Formula  Method  Remark  Allen–Feldman thermal conductivity κ_AF at room temperature [W/(m·K)]  D_th at room temperature [mm²/s]
a-Se0.61Sb0.39  r2SCAN+rVV10  a learned potential made the glass; this method failed its lab check; its conductivities tend to be low  0.179  0.136
a-Si0.66Al0.12P0.12Y0.1O1.95  r2SCAN+rVV10  a learned potential made the glass; this method failed its lab check; its conductivities tend to be low  0.816  0.458
a-Se0.94Sn0.06  r2SCAN+rVV10  a learned potential made the glass; this method failed its lab check; its conductivities tend to be low  0.128  0.100
53ZnO–34SnO2–13WO3 glass (mol%)  r2SCAN+rVV10  a learned potential made the glass; this method failed its lab check; its conductivities tend to be low  0.712  0.282
a-Ge0.35Sb0.31Se0.25S0.09  r2SCAN+rVV10  a learned potential made the glass; this method failed its lab check; its conductivities tend to be low  0.174  0.124
a-Te0.5S0.3Si0.15As0.05  r2SCAN+rVV10  a learned potential made the glass; the alloy has partly unmixed; this method failed its lab check; its conductivities tend to be low  0.134  0.117
amorphous silicon aluminum oxynitride (Si0.73Al0.27O0.607N0.839)  r2SCAN+rVV10  a learned potential made the glass; this method failed its lab check; its conductivities tend to be low  1.27  0.604
a-BNH (atomic ratio B:N:H = 40:29:31, 2.009 g/cc)  r2SCAN+rVV10  a learned potential made the glass; this method failed its lab check; its conductivities tend to be low  1.16  0.564
a-SiCNH (atomic ratio Si:C:N:H = 16:51:13:20, 2.572 g/cc)  r2SCAN+rVV10  a learned potential made the glass; the alloy has partly unmixed; this method failed its lab check; its conductivities tend to be low  1.28  0.640
a-Hf0.48Y0.26Al0.2Zr0.06O1.77  r2SCAN+rVV10  a learned potential made the glass; this method failed its lab check; its conductivities tend to be low  0.869  0.349
amorphous silicon magnesium oxynitride (Si0.9Mg0.1O1.267N0.422)  r2SCAN+rVV10  a learned potential made the glass; this method failed its lab check; its conductivities tend to be low  0.980  0.536
amorphous Sn41Al26In18Zn15 oxide  r2SCAN+rVV10  a learned potential made the glass; this method failed its lab check; its conductivities tend to be low  0.789  0.316
a-InGaZnOx (In:Ga:Zn = 40:32:28)  r2SCAN+rVV10  a learned potential made the glass; this method failed its lab check; its conductivities tend to be low  0.802  0.307
a-B0.69N0.31 (2.935 g/cc)  r2SCAN+rVV10  a learned potential made the glass; this method failed its lab check; its conductivities tend to be low  2.13  0.815
amorphous Al62Lu38 oxide  r2SCAN+rVV10  a learned potential made the glass; this method failed its lab check; its conductivities tend to be low  0.817  0.345
amorphous Al69Si26B5 oxide  r2SCAN+rVV10  a learned potential made the glass; this method failed its lab check; its conductivities tend to be low  1.17  0.528